Simulation summary

compound  space group  functional  result
HfZrWC  P$\bar{6}$m2  RPBE  conventional cell volume (Z = 2) 134.6 Å³
TlHF$_{2}$  R$\bar{3}$m  DFT (PBEsol)  conventional cell volume (hexagonal axes) 230.0 Å³; number of atoms in the cell 12
PbLuAgF$_{6}$  Imm2  HSE06 hybrid DFT  conventional cell volume (Z = 2) 275.4 Å³
PbSrTi$_{2}$O$_{6}$  Fm$\bar{3}$m  DFT (PBEsol)  conventional cell volume 477.9 Å³; number of formula units Z 4
W$_{5}$N$_{6}$  P6$_{3}$/mcm  HSE06 hybrid DFT  conventional cell volume 228.4 Å³; number of atoms in the cell 22; volume per atom 10.38 Å³
CaMnVTe$_{3}$  P$\bar{6}$m2  r2SCAN+rVV10  conventional cell volume (Z = 2) 313.3 Å³
Hf2ZrN  Cmmm  DFT (PBEsol)  conventional cell volume (Z = 2) 137.5 Å³; volume per atom 17.19 Å³
Sc$_{2}$As  P4/nmm  r2SCAN+D3(BJ)-ATM  conventional cell volume 117.2 Å³; number of atoms in the cell 6